Computed values

r²SCAN predicts that tetragonal In2GaF5 (P4/mmm) has a Ga 4p orbital occupancy per atom of 0.6, a normalized first moment of the occupied Ga 4p projected density of states about the VBM of -5.30 eV, a F 2p orbital occupancy per atom of 5.6 and a normalized first moment of the occupied F 2p projected density of states about the VBM of -3.90 eV.

r²SCAN gives cubic TaCoRuIn (F-43m) a lightness (L*) of 76, an a* value of -2, a CIE b* of -1 and a CIE 1976 a,b chroma of 2.